An Ag_i center in a-Si3N4 (site average) was studied in HSE06 (remark: this method failed its lab check in oxides; a learned potential made the glass), where its effective correlation energy U_eff at q = 0 equals -0.64 eV.